Calculated properties

rVV10 predicts that tetragonal La₃Si₂ [P4/mbm] has a magnetic moment per formula unit of 0.28 μB.